Formula & Symmetry & Functional & Formation energy per atom [eV/atom] \\
\hline
Sc2Ni3Si & P63/mmc & DFT (r2SCAN) & -0.73 \\